PbFe₂ZrO₆ [R3, No. 146]; DFT (PBEsol); unit-cell volume (hexagonal axes, 30 atoms): 351.4 Å³; volume per atom: 11.71 Å³
rhodochrosite (manganese carbonate) [R-3c, No. 167]; r2SCAN0; volume of the unit cell (hexagonal axes, Z = 6): 304.8 Å³
SrMgGaSn₂ [I-4m2, No. 119]; r2SCAN meta-GGA; unit cell volume: 272.1 Å³; number of formula units Z: 2
Ba₂SrTi₃O₉ [Cmmm, No. 65]; DFT (PBE); unit cell volume (30 atoms): 381.7 Å³
Nb₂ReTc [Fm-3m, No. 225]; r2SCAN meta-GGA; unit-cell volume: 258.2 Å³; number of atoms in the cell: 16
CsCl-type lithium auride [Pm-3m, No. 221]; DFT (PBE); unit cell volume (Z = 1): 30.45 Å³
Ta₅W₄Mo [P4/mmm, No. 123]; PET-MAD-S 1.6 (machine-learned potential); volume of the conventional unit cell: 168.4 Å³; number of formula units Z: 1
LiFeS2 [P1]; r2SCAN meta-GGA; unit cell volume: 397.8 Å³; number of atoms in the cell: 20
BP [R-3m]; PET-MAD-S 1.6+D3(BJ) (machine-learned potential); conventional cell volume (hexagonal axes, Z = 6): 138.3 Å³
KCoFe₃O₇ [P3, No. 143]; r2SCAN+U; unit cell volume (12 atoms): 156.2 Å³
SnGe [F-43m]; r2SCAN meta-GGA; unit cell volume: 230.3 Å³; number of atoms in the cell: 8
YWO₄Br [C2/m, No. 12]; r2SCAN meta-GGA; unit cell volume: 501.2 Å³; number of formula units Z: 4
Fe3CoB4 [Cm]; DFT (PBEsol); unit cell volume (Z = 2): 122.4 Å³
hafnium monosilicide [Fm-3m, No. 225]; PET-OMAD-S (machine-learned potential); cell volume V: 148.3 Å³; number of formula units Z: 4; volume per atom: 18.54 Å³
lithium ferrite [P4₃32, No. 212]; r2SCAN+U; unit cell volume: 580.7 Å³; number of formula units Z: 4
fcc hafnium; r2SCAN meta-GGA; volume of the unit cell: 90.31 Å³; number of atoms in the cell: 4; volume per atom: 22.58 Å³
Nb₃Mo₃Al₂ [R32, No. 155]; mBEEF; unit cell volume (hexagonal axes): 381.6 Å³; number of formula units Z: 3; volume per atom: 15.90 Å³
Al₅As₄P [I-4, No. 82]; DFT (PBEsol); cell volume V (20 atoms): 447.9 Å³
T′-La2PdO4 [I4/mmm]; r2SCAN meta-GGA; unit cell volume: 207.9 Å³; number of atoms in the cell: 14; volume per atom: 14.85 Å³
rocksalt silver iodide; r2SCAN+rVV10; unit cell volume (8 atoms): 223.7 Å³; volume per atom: 27.96 Å³
CsBi(CO₃)₂ [C2/c, No. 15]; r2SCAN meta-GGA; unit cell volume: 628.4 Å³; number of formula units Z: 4
BiCmCl6 [P-3]; r2SCAN+rVV10; unit cell volume (16 atoms): 396.0 Å³; volume per atom: 24.75 Å³
antiperovskite Ca₃SnO; DFT (PBE); unit cell volume: 113.7 Å³; number of atoms in the cell: 5
HgCdSeTe [Pm, No. 6]; DFT (PBEsol); volume of the unit cell (8 atoms): 251.7 Å³